DFT results

Q: What does r²SCAN give for the cubic ThIr3B(111) surface (Pm-3m, cubic)?
A: The work function is 3.99 eV.

Task: estimate the r²SCAN result for Sc2MgRh (Fm-3m).
Answer: interband ε2 (3 eV) 15 and interband ε2 (5 eV) 7.2

Task: estimate the HSE result for tetragonal CeNi2Si2 (I4/mmm, tetragonal).
Answer: density of states within about 0.4 eV of the Fermi level 0.590 states/eV per atom

Task: estimate the r²SCAN result for W2RhIr9 (P4/mmm).
Answer: unscreened plasma energy of free electrons 5.18 eV, least unscreened plasma energy over polarisations 3.72 eV, plasmonic quality −ε1/ε2 at 633 nm 0.22, sunlight absorbed by an opaque piece 29 %, daylight through a 10 nm film 10 % and width of hyperbolic range 0.00 eV

Q: What does r²SCAN give for trigonal TiVSnC (P-3m1, trigonal)?
A: The field gradient Vzz (Ti) is 2.38 ×10²¹ V/m², the field gradient's asymmetry (Ti) is 0.00, the quadrupole coupling size (Ti) is 14.2 MHz, the highest NQR line (Ti) is 3.04 MHz, the field gradient Vzz (V) is 1.48 ×10²¹ V/m² and the field gradient's asymmetry (V) is 0.00.

Q: What does r²SCAN give for orthorhombic YSn2 (Cmcm, orthorhombic)?
A: The absorption of a small sphere in water (400 to 700 nm) is 17 μm²/μm³ and the absorption of a small sphere in water (700 to 1350 nm) is 5.1 μm²/μm³.

Q: What does r2SCAN+rVV10 give for monoclinic C6H8N4O6S2 (C2/c, monoclinic)?
A: The electron density of states mass is 7.4 m_e, the effective density of conduction states at 300 K is 5.1e+20 per cm³, the distance to the next conduction band is 0.00 eV, the hole mass is 3.8 m_e, the hole density of states mass is 11 m_e and the effective density of valence states at 300 K is 8.7e+20 per cm³.

Task: estimate the SevenNet-0 (machine-learned potential) result for hexagonal MgLi5 (P-62m, hexagonal) (fixed MgSn5 cell).
Answer: lowest optical phonon at the zone centre (negative if imaginary) 107.0 cm⁻¹

Q: What does r²SCAN give for the orthorhombic FeNi5(010) surface (Cmmm, orthorhombic) (film thickness 5.2 Å) (remark: doubtful: it includes the strain energy of another functional's geometry)?
A: The surface energy is 2.50 J/m².

Task: estimate the r²SCAN result for tetragonal La2MgGa (P4/mmm, tetragonal).
Answer: mean Bader basin volume (La) 28.4 Å³, mean Bader basin volume (Mg) 24.0 Å³ and mean Bader basin volume (Ga) 34.0 Å³

Q: What does r2SCAN with HSE06 band edges give for Zr3Ir in contact with amorphous ZrO2 (remark: a learned potential made the glass; doubtful)?
A: The hole barrier is 4.23 eV.

Q: What does r²SCAN give for CaIrIn2Al2 (Pmma)?
A: The mean Bader charge (Ca) is 1.36 e, the mean Bader charge (Ir) is -3.56 e, the mean Bader charge (In) is -0.27 e and the mean Bader charge (Al) is 1.37 e.

Q: What does r²SCAN give for triclinic Fe4Al11 (P-1, triclinic)?
A: The plasma frequency is 2.41 eV, the rms Fermi velocity is 4.11 ×10⁵ m/s, the resistivity times mean free path is 39.9 ×10⁻¹⁶ Ω m², the lowest plasma frequency is 2.00 eV, the highest plasma frequency is 2.79 eV and the resistivity times mean free path along best axis is 31.6 ×10⁻¹⁶ Ω m².

Q: What does r²SCAN give for Bi2NiMnO6 (P21/c) (remark: with spin-orbit coupling)?
A: The energy above competing phases is 41 meV/atom.

Task: estimate the r2SCAN+rVV10 and PBEsol+U result for tetragonal Cu2MnSiTe4 (I-42m, tetragonal) (remark: signs depend on the cell's orientation).
Answer: piezoelectric strain coefficient (d14) 1.7 pC/N and piezoelectric strain coefficient (d36) 0.9 pC/N

Task: estimate the r2SCAN with HSE06 band edges result for coesite (silicon dioxide) (C2/c, monoclinic) (remark: only lower bounds).
Answer: p type limit above valence band 0.93 eV

Q: What does r²SCAN give for Na2PaTiS4 (P2/m)?
A: The field gradient Vzz (Ti) is -4.23 ×10²¹ V/m², the field gradient's asymmetry (Ti) is 0.08, the quadrupole coupling size (Ti) is 25.3 MHz and the highest NQR line (Ti) is 5.41 MHz.

Task: estimate the r²SCAN result for monoclinic TaW (C2/m, monoclinic).
Answer: elastic constant (C44) 88.4 GPa, elastic constant (C55) 90.6 GPa, elastic constant (C66) 77.3 GPa, elastic constant (C15) 8.7 GPa, elastic constant (C25) 11.8 GPa and elastic constant (C35) -3.5 GPa

Q: What does r²SCAN give for hexagonal Dy3NiAlS7 (P63, hexagonal)?
A: The mean spins with what they induce (Ni) is 1.91 μB.

Q: What does r²SCAN give for RuBe2 (P63/mmc)?
A: The colour CIELAB (L*) is 84, the colour CIELAB (a*) is -1, the colour CIELAB (b*) is 3 and the colour CIELAB (C*) is 3.

Q: What does HSE give for Be5Te4Se (I-4m2)?
A: The calculated least direct gap is 2.62 eV.

Q: What does r²SCAN give for rhombohedral YScIn2O6 (R3, rhombohedral)?
A: The refractive indices for light polarised (across c) is 2.074 and the refractive indices for light polarised (along c) is 2.018.

Task: estimate the r2SCAN+rVV10 result for zircon-type HfSiO4(100) with a monoclinic Ni3Sn4(20-1) overlayer.
Answer: shortest distance across 1.99 Å and interface dipole -0.05 eV

Q: What does r²SCAN give for orthorhombic La3Zn2Ga3 (Cmcm, orthorhombic)?
A: The absorption of a small sphere in water (400 to 700 nm) is 14 μm²/μm³ and the absorption of a small sphere in water (700 to 1350 nm) is 4.2 μm²/μm³.